Calculated properties

When a random alloy of In0.625Mo0.375N (space group P63mc) is calculated with r2SCAN (remark: The cell didn't keep the structure that is given, since its atoms moved up to 1.7 Å from their sites and it was strained by 5%, so its values are those of a distorted form), the mean lengths of the given structures bonds (In–N) is 2.32 Å and the mean lengths of the given structures bonds (Mo–N) is 2.03 Å.